DFT results

DFT (PBEsol) run on In4PAsSb2 (#25) finished: unit cell volume = 244.3 Å³, number of formula units Z = 1
PET-OMat-S (machine-learned potential) run on Fe5Co6In (C2/m) finished: unit cell volume (Z = 2) = 291.1 Å³
r2SCAN+rVV10 run on SrBe(PO4)F (#14) finished: volume of the conventional unit cell = 381.8 Å³, number of formula units Z = 4, volume per atom = 11.93 Å³
PET-MAD-S 1.6 (machine-learned potential) run on Au4InSb (#216) finished: volume of the conventional unit cell = 494.2 Å³, number of formula units Z = 4
DFT (PBE) run on Ni2CoCl6 (#162) finished: volume of the conventional unit cell = 215.9 Å³, number of formula units Z = 1, volume per atom = 23.99 Å³
r2SCAN meta-GGA run on TaV2Si6 (#21) finished: unit-cell volume (Z = 2) = 238.0 Å³
r2SCAN+rVV10 run on BaP3 (#12) finished: unit cell volume (Z = 4) = 387.2 Å³
DFT (PBEsol) run on ZnHgGe2P3As (#1) finished: conventional cell volume = 173.2 Å³, number of formula units Z = 1
HSE06 hybrid DFT run on Rb3K3TeS2Se3 (#146) finished: cell volume V (hexagonal axes, Z = 3) = 1359 Å³
HSE06 hybrid DFT run on La4PdPS2 (#10) finished: unit cell volume = 212.7 Å³, number of formula units Z = 1
r2SCAN+D3(BJ) run on TaTiS2Te2 (#187) finished: unit cell volume = 136.6 Å³, number of formula units Z = 1
HSE06 hybrid DFT run on KTcO(PO4) (#15) finished: unit cell volume (Z = 4) = 399.7 Å³
r2SCAN meta-GGA run on La2Pd3AgP4 (#115) finished: unit cell volume = 184.7 Å³, number of atoms in the cell = 10
r2SCAN+rVV10 run on Ca8(OH)14Te·H2O (#1) finished: volume of the unit cell (40 atoms) = 473.6 Å³
r2SCAN meta-GGA run on MnPt(CN)2 (#63) finished: cell volume V (Z = 4) = 293.8 Å³
PET-MAD-S 1.6 (machine-learned potential) run on ScIn2Te4 (Imma) finished: unit cell volume (Z = 4) = 943.8 Å³, volume per atom = 33.71 Å³